When Ir6Zn5Si in Immm is calculated with DFT (r2SCAN), the iridium 5d occupation number per atom is 8.4, the mean energy of the filled iridium 5d states measured from the Fermi level is -2.65 eV, the zinc 3d occupation number per atom is 10, the mean energy of the filled zinc 3d states measured from the Fermi level is -6.99 eV, the silicon 3p occupation number per atom is 2.9 and the mean energy of the filled silicon 3p states measured from the Fermi level is -5.21 eV.
When rhodium-site gold (next to 7 Mg, 6 Rh and 1 V) in Mg₃VRh₄ in R-3m (substitution level 1/16) is calculated with DFT-PBEsol, the near-Fermi-level density of states (DOS, window half-width ≈ 0.4 eV) is 0.479 states/eV per atom.